First-principles data

At the r²SCAN+rVV10 level, triclinic B2 Mg1 O4 (P-1) shows a density of 2.71 g/cm³ and a cohesive energy of 6.41 eV/atom.